| crystal | symmetry | functional | result |
|---|---|---|---|
| MgPd8Sb2 | Immm | RPBE | DFT (RPBE) adsorption energy for H* -0.39 eV; DFT (RPBE) adsorption energy for S* -0.91 eV |
| Sc2Pt3Si5(101) | Ibam | RPBE | DFT (RPBE) adsorption energy for H* -0.32 eV; DFT (RPBE) adsorption energy for S* -1.42 eV; RPBE adsorption energy difference E_ads(H) − E_ads(S) 1.10 eV |